crystal	space group	functional	remark	result
INaO3	P213	GGA-PBEsol	-	unit cell volume 311.6 Å³; number of formula units Z 4; volume per atom 15.58 Å³
PSbSnZn	Cc	PET-MAD-S 1.6 (machine-learned potential)	-	unit cell volume (16 atoms) 426.6 Å³; volume per atom 26.66 Å³
intermetallic Ru3Pt2Ni	P3m1	r2SCAN meta-GGA	-	volume of the unit cell (6 atoms) 82.28 Å³
intermetallic Ta4Pd	Fmmm	EAM (force field)	doubtful: it relaxed to a cell whose proportions differ from the given one's by over 8%	unit cell volume 354.4 Å³; number of formula units Z 4
LuIn3O4F4	P1	GGA-PBEsol	-	cell volume (Z = 1) 154.1 Å³
InNbC2 (indium niobium carbide)	P63mc	PET-OMAD-S (machine-learned potential)	-	unit-cell volume (8 atoms) 120.7 Å³
SbSeTe	C2/m	r²SCAN+rVV10	-	unit cell volume 365.9 Å³; number of formula units Z 4
NbPtS2Se2	P2/m	DFT-LDA	-	unit-cell volume (6 atoms) 119.4 Å³